BaPr$_2$ZnO$_5$ [I4/mcm], (101) surface, terminated by a half-occupied layer of O over Pr; r2SCAN meta-GGA; surface energy σ: 1.2 J m⁻²
Pd$_5$Cu$_2$In$_2$ [P4$_2$/mnm], (301) surface; r2SCAN meta-GGA; surface energy σ: 1.3 J m⁻²
VO$_2$ (vanadium dioxide) [I4/m], (100) surface; r2SCAN meta-GGA; surface energy σ: 0.5 J m⁻²
Nb3CrMn2AlSi2 [Amm2], (140) surface; r2SCAN meta-GGA; surface energy σ: 2.2 J m⁻²
alpha-iron disilicide, (101) surface, 4.8 Å thick film; DFT (PBEsol); surface energy σ: 1.6 J m⁻²
PbTi$_3$O$_7$ [P2$_1$/m], (001) surface; r2SCAN meta-GGA; surface energy σ: 0.5 J m⁻²
RuOsTe$_4$ [P2$_1$/c], (100) surface; r²SCAN+rVV10; surface energy σ: 1.2 J m⁻²
Ba$_4$Ga$_4$SnSe$_{12}$ [P$\bar{4}$2$_1$c], (110) surface, terminated by Se over Ga, Se and Se; r²SCAN+rVV10; surface energy σ: 0.5 J m⁻²
Bi2Pt2O7 [Fd-3m], (100) surface, ending in half a plane of Bi2Pt2 over O; r2SCAN meta-GGA; surface energy σ: 1.2 J m⁻²
SrNdCuS3 [Pnma], (101) surface, ending in Cu over S and S; r2SCAN meta-GGA; surface energy σ: 0.6 J m⁻²
SrLa3O4Se3 [Amm2], (010) surface, ending in SrLa3O4Se3 over SrLa3O4Se3; r2SCAN meta-GGA; surface energy σ: 0.8 J m⁻²
BaYPt$_2$P$_2$ [P$\bar{3}$m1], (11$\bar{2}$0) surface, 6.2 Å thick film; MACE-MPA-0 (machine-learned potential); surface energy σ: 1.0 J m⁻²
Ca$_4$Ag$_3$Sn [R$\bar{3}$m], (0001) surface, terminated by a half-occupied layer of Ag over Ca, Ag, Ca and Sn; r2SCAN meta-GGA; surface energy σ: 0.7 J m⁻²
OsPtP$_4$ [P2$_1$], (100) surface; r2SCAN meta-GGA; surface energy σ: 1.2 J m⁻²
YbNiSb half-Heusler, (331) surface; r²SCAN+rVV10; surface energy σ: 1.4 J m⁻²
CuSb$_3$ [R$\bar{3}$m], (02$\bar{2}$1) surface; r²SCAN+rVV10; surface energy σ: 0.5 J m⁻²
Y$_2$SiO$_4$S [Pbcm], (010) surface, terminated by Y over 2 O; r2SCAN meta-GGA; surface energy σ: 1.1 J m⁻²
elpasolite Cs$_2$NaInF$_6$, (111) surface, terminated by a half-occupied layer of Na over CsF$_3$; r2SCAN meta-GGA; surface energy σ: 0.4 J m⁻²
AgGeON [Pmc2$_1$], (010) surface; r2SCAN meta-GGA; surface energy σ: 1.0 J m⁻²
Cd$_2$Hg$_2$ZnS$_5$ [I$\bar{4}$m2], (100) surface, 6.1 Å thick film; r2SCAN meta-GGA; surface energy σ: 0.4 J m⁻²
La$_3$Si [P4$_2$/n], (111) surface; DFT (PBEsol); surface energy σ: 1.0 J m⁻²
CaAl$_4$ [I4/mmm], (112) surface; r2SCAN meta-GGA; surface energy σ: 0.7 J m⁻²
BaCaCuO$_3$ [C2/m], (11$\bar{1}$) surface, terminated by Ca over 2 O; r2SCAN meta-GGA; surface energy σ: 0.8 J m⁻²
A15 Nb3Al [Pm-3n], (221) surface; DFT (PBEsol); surface energy σ: 2.3 J m⁻²